Calculations on CaCo2SiGa [I4mm] (on the lattice of CaCo2SiSb) with DFT-LDA yield an electronic density of states near the Fermi level (within about 0.2 eV) of 0.557 states/eV per atom. With PET-OMAD-S (machine-learned potential), we obtain for Cu₂InGaSe₂Te₂ [C2] (under biaxial strain of +3% in the (001) plane, other dimensions fixed) a strain-induced change in total energy of 17.42 meV atom⁻¹ and an avg. in-plane stress (+ = tension) of 3.396 GPa. With GGA-PBEsol, we obtain for WC-type WN (sheared by +1.8% between the [11̄00] and [112̄0] axes) a frequency of the lowest Γ-point optical mode (negative values denote imaginary frequencies) of 470.1 cm^-1. With r²SCAN, we obtain for CoGa₃ [P4₂/mnm] a √⟨u²⟩ per Cartesian component for Co at 298 K of 0.067 Å and a √⟨u²⟩ per Cartesian component for Ga at 298 K of 0.112 Å.